PtNi₇ [P6̄m2]; MEAM (force field); cell volume 92.09 Å³; number of formula units Z 1